Simulation summary

Crystal, Symmetry, Functional, Magnetocrystalline anisotropy energy [meV per magnetic atom]
InCuCoHf, F-43m, r2SCAN + SOC, -0.18
Al4RuCo3, P4/mmm, r2SCAN + SOC, 0.037